1. Ca3Ni2Ge8 in Cmmm: r2SCAN meta-GGA DOS at the Fermi level 0.31 per eV per atom
2. LaMgPd2Si2 in P-3m1: r2SCAN meta-GGA CIE L* 69, a* 2, CIELAB yellow-blue coordinate b* 3, CIELAB chroma 3